Compound	Space group	Functional	Unit cell volume [Å³]	Number of atoms in the cell
NbNi6Te2	I4mm	r2SCAN	266.8	18